DFT results

At the DFT-r2SCAN level, N3 P1 Si1(110) surface (Cc, #9) (remark: may be polar) shows an E_surf of 1.85 J m⁻².
At the PET-MAD-S 1.6 (machine-learned potential) level, scheelite lithium lutetium fluoride(001) surface (10.5 Å film) shows an E_surf of 0.80 J m⁻².
According to DFT-r2SCAN, the (0001) surface of Mg2Nb3AlB12 (P6/mmm) has an E_surf of 1.57 J m⁻².
At the r2SCAN+rVV10 level, the (010) surface of PON (phosphorus oxynitride) (Cc, #9) shows an E_surf of 1.33 J m⁻².
At the DFT-r2SCAN level, Mg5 Mo2 O30 Sr10 W3(110) surface (I4/m, #87) shows an E_surf of 1.29 J m⁻².
At the DFT-r2SCAN level, Ba3 Nb5 O15(001) surface (P4/mbm, #127) shows an E_surf of 1.04 J m⁻².
According to DFT-r2SCAN, the (11-2) surface of InAlF4 (Cc) has an E_surf of 0.39 J m⁻².
According to DFT-r2SCAN, Ir1 La3 O6(21-34) surface (R-3, #148) has an E_surf of 1.05 J m⁻².